formula  space group  method  result
Cd3Mg  Pmmn  r²SCAN  cell volume 168.2 Å³; number of formula units Z 2
GaLuO3  P63/mmc  PBEsol+D3(BJ)  unit cell volume 117.9 Å³; number of atoms in the cell 10
ThCeSb2  R-3m  r²SCAN  volume of the unit cell (hexagonal axes, Z = 3) 398.5 Å³
CdMg4O5  R-3m  SevenNet-l3i5 (machine-learned potential)  unit cell volume (hexagonal axes) 312.3 Å³; number of formula units Z 3; volume per atom 10.41 Å³